{"compound": "Ta2NbSi2", "space_group": "P4/mbm", "method": "rSCAN", "remark": "doubtful: it includes the strain energy of another functional's geometry", "ΔH_mix relative to Nb₃Si₂ (P4/mbm) and Ta₃Si₂ (P4/mbm) [meV per atom]": 20.29}